r2SCAN run on MgAu7 in I4/mmm finished: unit cell volume (Z = 2) = 278.2 Å³
PBEsol run on YPb3 in No. 221 finished: unit cell volume = 110.4 Å³, number of atoms in the cell = 4
PET-OMat-S (machine-learned potential) run on Au3Cd4 in I4/mmm finished: conventional cell volume = 283.1 Å³, number of formula units Z = 2
HISS run on WC-type ZrSe finished: unit cell volume = 39.32 Å³, number of atoms in the cell = 2
HISS+SOC run on Cd3Zn5S6Te2 in No. 156 finished: conventional cell volume = 380.0 Å³, number of atoms in the cell = 16
r2SCAN+SOC run on SrLiZn2Ga in No. 44 finished: unit-cell volume = 211.4 Å³, number of formula units Z = 2
PBEsol run on AgCu2VSe4 in No. 111 finished: volume of the conventional unit cell = 183.6 Å³, number of formula units Z = 1
optB86b-vdW run on Mg2RhCu3 in R-3m finished: unit cell volume (hexagonal axes) = 263.0 Å³, number of atoms in the cell = 18, volume per atom = 14.61 Å³
r2SCAN run on CsCu2VSe4 in No. 40 finished: volume of the conventional unit cell (32 atoms) = 861.8 Å³, volume per atom = 26.93 Å³
PBE+U run on LiMn2O4 in Imma finished: conventional cell volume = 295.7 Å³, number of formula units Z = 4
HSE06 run on austenitic MnNi2Ga (remark: doubtful) finished: unit cell volume (16 atoms) = 201.7 Å³, volume per atom = 12.61 Å³
MACE-MPA-0 (machine-learned potential) run on Cd2ZnSSe2 in I-4m2 finished: conventional cell volume (12 atoms) = 319.9 Å³
PBEsol run on Y3ScGe8 in No. 21 finished: cell volume V = 496.5 Å³, number of formula units Z = 2
r2SCAN run on FeRh2As in I4/mmm finished: unit-cell volume = 110.2 Å³, number of formula units Z = 2
PET-MAD-S 1.6+D3(BJ) (machine-learned potential) run on W3S2Se4 in P3m1 finished: unit-cell volume (Z = 1) = 181.7 Å³
Stillinger-Weber (force field) run on zinc-blende ZnSe in F-43m finished: unit cell volume (8 atoms) = 182.2 Å³
r2SCAN run on TmRh2P2 in No. 164 finished: unit cell volume (Z = 1) = 83.35 Å³, volume per atom = 16.67 Å³
PBEsol run on Pd2AgSn in P4/mmm finished: unit cell volume (8 atoms) = 131.5 Å³
PBEsol run on Ga2AlAsSb2 in No. 156 finished: volume of the conventional unit cell = 159.7 Å³, number of atoms in the cell = 6
HSE06 run on ScInS3 in No. 10 finished: unit cell volume (Z = 2) = 287.8 Å³
B3PW91 run on Ti2Ir2BiSb in No. 115 finished: volume of the conventional unit cell = 118.6 Å³, number of atoms in the cell = 6
revPBE run on LiScTeSe in No. 160 finished: conventional cell volume (hexagonal axes, 12 atoms) = 373.4 Å³, volume per atom = 31.12 Å³
PBEsol run on ZrTi2PdSi4 in No. 47 finished: unit cell volume (Z = 1) = 119.0 Å³
r2SCAN run on V in Im-3m finished: unit-cell volume (2 atoms) = 26.52 Å³
PBEsol run on Na2CuAsTe4 in No. 121 finished: unit cell volume (Z = 2) = 524.1 Å³
PET-OMat-S (machine-learned potential) run on ZrNiCu4 in No. 216 finished: unit cell volume = 318.7 Å³, number of atoms in the cell = 24
r2SCAN+U+rVV10 run on Mn2SnSiO6 in No. 6 finished: unit-cell volume (80 atoms) = 942.4 Å³
r2SCAN+rVV10 run on AgCuAl2S4 in I-4 finished: volume of the conventional unit cell (Z = 2) = 312.5 Å³
r2SCAN run on La2Co14B in P42/mnm finished: cell volume V = 888.1 Å³, number of formula units Z = 4
SevenNet-l3i5 (machine-learned potential) run on Zr4IrRh2Co in No. 6 finished: conventional cell volume (Z = 1) = 145.1 Å³
r2SCAN run on Ga4Sb2AsP in P-42m finished: unit cell volume (8 atoms) = 200.0 Å³
MS0 run on Na2MgZrSe4 in No. 10 finished: conventional cell volume (Z = 1) = 184.9 Å³